Computed values

Compound & Symmetry & Case & Theory & Remark & Result \\
\hline
CdIn$_{4}$As$_{4}$Se & R3m, No. 160 & temperature: 600 K & r2SCAN+rVV10 & - & cubic anharmonic force as a percentage of the harmonic force at classical thermal displacements 27; 4ph percentage of the scattering rate of heat-carrying modes 34; percentage contribution of tunneling to thermal conductivity 4 \\
Ca$_{2}$FeNbO$_{6}$ & P2$_{1}$/c, No. 14 & temperature: 600 K & r2SCAN+U & - & cubic anharmonic force as a percentage of the harmonic force at classical thermal displacements 21; 4ph percentage of the scattering rate of heat-carrying modes 14; percentage contribution of tunneling to thermal conductivity 34 \\
ZnNiGeO4 & P4122 & at 600 K & r2SCAN+U & - & cubic anharmonic force as a percentage of the harmonic force at classical thermal displacements 20; 4ph percentage of the scattering rate of heat-carrying modes 6; percentage contribution of tunneling to thermal conductivity 8 \\
Y$_{4}$GeO$_{8}$ & Pnma, No. 62 & temperature: 300 K & DFT (r2SCAN) & - & cubic anharmonic force as a percentage of the harmonic force at classical thermal displacements 14; 4ph percentage of the scattering rate of heat-carrying modes 16; percentage contribution of tunneling to thermal conductivity 16 \\
ZnAlON & Pca2$_{1}$, No. 29 & temperature: 600 K & DFT (r2SCAN) & - & cubic anharmonic force as a percentage of the harmonic force at classical thermal displacements 21; 4ph percentage of the scattering rate of heat-carrying modes 10; percentage contribution of tunneling to thermal conductivity 3 \\
RbAu(SO$_{4}$)$_{2}$ & P$\bar{1}$, No. 2 & temperature: 300 K & DFT (r2SCAN) & - & cubic anharmonic force as a percentage of the harmonic force at classical thermal displacements 13 \\
Na$_{3}$BaSr$_{2}$Sb$_{3}$ & Amm2, No. 38 & temperature: 300 K & r2SCAN+rVV10 & - & cubic anharmonic force as a percentage of the harmonic force at classical thermal displacements 20; 4ph percentage of the scattering rate of heat-carrying modes 8; percentage contribution of tunneling to thermal conductivity 4 \\
Sr$_{7}$H$_{12}$Br$_{2}$ & P$\bar{6}$, No. 174 & temperature: 300 K & DFT (r2SCAN) & - & cubic anharmonic force as a percentage of the harmonic force at classical thermal displacements 20; 4ph percentage of the scattering rate of heat-carrying modes 10; percentage contribution of tunneling to thermal conductivity 5 \\
Zr2FePdBi2 & I-42d & at 600 K & DFT (r2SCAN) & - & cubic anharmonic force as a percentage of the harmonic force at classical thermal displacements 19; 4ph percentage of the scattering rate of heat-carrying modes 6; percentage contribution of tunneling to thermal conductivity 7 \\
ZrVO$_{4}$ & P2/c, No. 13 & temperature: 600 K & r2SCAN+U & - & cubic anharmonic force as a percentage of the harmonic force at classical thermal displacements 18; 4ph percentage of the scattering rate of heat-carrying modes 8; percentage contribution of tunneling to thermal conductivity 18 \\
Ba$_{2}$Ag$_{2}$SbP & P$\bar{6}$m2, No. 187 & temperature: 300 K & r2SCAN+rVV10 & These force constants put the top of the spectrum at 240 cm⁻¹, where frozen waves give 228, so the fit is doubtful & cubic anharmonic force as a percentage of the harmonic force at classical thermal displacements 21; 4ph percentage of the scattering rate of heat-carrying modes 13; percentage contribution of tunneling to thermal conductivity 3 \\
Gd$_{2}$O$_{2}$Te & I4/mmm, No. 139 & temperature: 300 K & DFT (r2SCAN) & - & cubic anharmonic force as a percentage of the harmonic force at classical thermal displacements 15; 4ph percentage of the scattering rate of heat-carrying modes 9; percentage contribution of tunneling to thermal conductivity 3 \\
NiP$_{2}$O$_{7}$ & P2$_{1}$, No. 4 & temperature: 600 K & r2SCAN+U & - & cubic anharmonic force as a percentage of the harmonic force at classical thermal displacements 19; 4ph percentage of the scattering rate of heat-carrying modes 30; percentage contribution of tunneling to thermal conductivity 27 \\
B$_{6}$P & R$\bar{3}$m, No. 166 & temperature: 600 K & DFT (r2SCAN) & - & cubic anharmonic force as a percentage of the harmonic force at classical thermal displacements 16; 4ph percentage of the scattering rate of heat-carrying modes 3; percentage contribution of tunneling to thermal conductivity 1 \\
CuV(PO$_{4}$)$_{2}$ & P2$_{1}$/m, No. 11 & temperature: 600 K & DFT (r2SCAN) & - & cubic anharmonic force as a percentage of the harmonic force at classical thermal displacements 19; 4ph percentage of the scattering rate of heat-carrying modes 16; percentage contribution of tunneling to thermal conductivity 18 \\
Cu$_{2}$MgCr$_{4}$S$_{8}$ & R$\bar{3}$m, No. 166 & temperature: 600 K & DFT (r2SCAN) & - & cubic anharmonic force as a percentage of the harmonic force at classical thermal displacements 23; 4ph percentage of the scattering rate of heat-carrying modes 26; percentage contribution of tunneling to thermal conductivity 31 \\
Sr$_{6}$CaZr(BO$_{3}$)$_{6}$ & R$\bar{3}$, No. 148 & temperature: 300 K & DFT (r2SCAN) & - & cubic anharmonic force as a percentage of the harmonic force at classical thermal displacements 14; 4ph percentage of the scattering rate of heat-carrying modes 15; percentage contribution of tunneling to thermal conductivity 36 \\
MgNiPdF$_{6}$ & P4$_{2}$nm, No. 102 & temperature: 300 K & r2SCAN+U & - & cubic anharmonic force as a percentage of the harmonic force at classical thermal displacements 22; 4ph percentage of the scattering rate of heat-carrying modes 9; percentage contribution of tunneling to thermal conductivity 5 \\
Zn$_{4}$MnSe$_{5}$ & R3m, No. 160 & temperature: 300 K & DFT (r2SCAN) & - & cubic anharmonic force as a percentage of the harmonic force at classical thermal displacements 22; 4ph percentage of the scattering rate of heat-carrying modes 18; percentage contribution of tunneling to thermal conductivity 2 \\
Zn3BeS4 & I-42m & at 300 K & DFT (r2SCAN) & - & cubic anharmonic force as a percentage of the harmonic force at classical thermal displacements 19; 4ph percentage of the scattering rate of heat-carrying modes 9; percentage contribution of tunneling to thermal conductivity 1 \\
La$_{2}$H$_{4}$S & R$\bar{3}$m, No. 166 & temperature: 600 K & DFT (r2SCAN) & - & cubic anharmonic force as a percentage of the harmonic force at classical thermal displacements 24; 4ph percentage of the scattering rate of heat-carrying modes 9; percentage contribution of tunneling to thermal conductivity 4 \\
orthorhombic PrBO$_{3}$ & - & temperature: 300 K & DFT (r2SCAN) & - & cubic anharmonic force as a percentage of the harmonic force at classical thermal displacements 14; 4ph percentage of the scattering rate of heat-carrying modes 6; percentage contribution of tunneling to thermal conductivity 8 \\
YWN$_{3}$ & Pm, No. 6 & temperature: 300 K & DFT (r2SCAN) & - & cubic anharmonic force as a percentage of the harmonic force at classical thermal displacements 13; 4ph percentage of the scattering rate of heat-carrying modes 4; percentage contribution of tunneling to thermal conductivity 1 \\
α-BeH$_{2}$ & Ibam, No. 72 & temperature: 300 K & DFT (r2SCAN) & - & cubic anharmonic force as a percentage of the harmonic force at classical thermal displacements 22; 4ph percentage of the scattering rate of heat-carrying modes 33; percentage contribution of tunneling to thermal conductivity 4 \\